At the r2SCAN meta-GGA level, the 99Ru Mössbauer parameters of FeNb2RuSb2 (Pm, #6) shows a mean isomer shift against Ru metal of -0.19 mm/s.